Formula, Space group, Case, Functional, "Uniaxial stress, positive in tension [GPa]"
rhombohedral ScAg2NaCl6, R-3, +1% uniaxial strain along [1-100], DFT-HSE06, 0.275